DFT results

crystal  symmetry  method  convex hull distance ΔE_hull [meV per atom]  energy of cohesion [eV/atom]  density of states at the Fermi level [per eV per atom]  band value of the electronic specific heat coefficient [mJ/(mol K²)]  volumetric mass density [g/cm³]  heat of formation with spin-orbit effects included [eV/atom]
Ba₃AmTa₂O₉  P3̄m1  r²SCAN  8  6.55  0.22  7.7  8.37  -3.229
MgPdPt  Pnma  r²SCAN  57  4.43  0.35  2.46  11.62  -0.576